Calculated properties

Ti₃Ga₂O (P4₁32) | r2SCAN | mean Bader effective charge Q_B of Ti 1.09 e | mean Bader effective charge Q_B of Ga -0.90 e | mean Bader effective charge Q_B of O -1.47 e
TiIrAl (P6₃/mmc) | r2SCAN | mean Bader effective charge Q_B of Ti 1.34 e | mean Bader effective charge Q_B of Ir -3.15 e | mean Bader effective charge Q_B of Al 1.80 e